{"formula": "Zn₂GaSe₂", "sg": "Pmm2", "xc": "r2SCAN+rVV10", "formation energy from the elements [eV per atom]": -0.57}